Computed values

Formula & Symmetry & Functional & Result \\
\hline
F6MnV & P-1, #2 & r2SCAN + spin-orbit coupling & orbital moments (spins along [1 −0.15 −0.32], Mn) -0.003 μB; orbital moments (spins along [1 −0.15 −0.32], V) -0.029 μB; orbital moments (spins along [1 −3 −4], Mn) -0.004 μB; orbital moments (spins along [1 −3 −4], V) -0.019 μB \\
CuFeLa2N & P4/mmm, #123 & r2SCAN + spin-orbit coupling & orbital moments (spins along c, Fe) 0.054 μB \\
MgVP2O7 & C2 & r2SCAN + spin-orbit coupling & orbital moments (spins along b, V) -0.029 μB \\
Cl6CrCs2In & Fm-3m, #225 & r2SCAN + spin-orbit coupling & orbital moments (spins along [1 1 −1], Cr) -0.018 μB; orbital moments (spins along [1 −1 0], Cr) -0.018 μB \\
Mn3PtO8 & R-3m & r2SCAN + spin-orbit coupling & orbital moments (spins along c, Pt) 0.019 μB; orbital moments (spins along a, Mn) -0.010 μB; orbital moments (spins along a, Pt) -0.001 μB \\
AgPd6Pt & Fm-3m, #225 & r2SCAN + spin-orbit coupling & orbital moments (spins along a, Pd) 0.036 μB; orbital moments (spins along a, Pt) 0.155 μB \\
ordered Ta0.5Nb0.5VO3 & R3, #146 & r2SCAN + spin-orbit coupling & orbital moments (spins along [1 −0.44 −0.50], Nb) -0.081 μB; orbital moments (spins along [0.65 1 −0.04], Nb) -0.049 μB \\
AgFeHf2 & P4/mmm, #123 & r2SCAN + spin-orbit coupling & orbital moments (spins along c, Fe) 0.043 μB; orbital moments (spins along a, Fe) 0.032 μB \\
Co2CrGe & P4/mmm, #123 & r2SCAN + spin-orbit coupling & orbital moments (spins along a, Co) 0.019 μB \\
TiCo2Pt & P4/mmm & r2SCAN + spin-orbit coupling & orbital moments (spins along c, Ti) -0.011 μB \\
Cr4CuSe8V & F-43m, #216 & r2SCAN + spin-orbit coupling & orbital moments (spins along a, Cu) 0.008 μB; orbital moments (spins along a, Cr) -0.005 μB; orbital moments (spins along a, V) -0.032 μB \\
Co2CuSc5 & I4/mcm, #140 & r2SCAN + spin-orbit coupling & orbital moments (spins along c, Cu) -0.004 μB; orbital moments (spins along a, Cu) -0.004 μB \\
Fe4NbW & P-3m1, #164 & r2SCAN + spin-orbit coupling & orbital moments (spins along c, Nb) -0.006 μB; orbital moments (spins along c, W) -0.048 μB \\
Al2CoMn2Ni2Pt & P-4m2, #115 & r2SCAN + spin-orbit coupling & orbital moments (spins along c, Co) 0.036 μB; orbital moments (spins along a, Co) 0.039 μB \\
AsFe5 & Cmmm, #65 & r2SCAN + spin-orbit coupling & orbital moments (spins along c, As) 0.004 μB \\
L10 PtV & - & r2SCAN + spin-orbit coupling & orbital moments (spins along c, V) -0.003 μB; orbital moments (spins along a, V) 0.009 μB \\